Compound; Space group; Case; Method; Volume in LDA [Å³ per atom]; Formation energy in LDA [eV per atom]
LaPtGe; I41md; compare: elements; DFT (LDA); 21.91; -1.091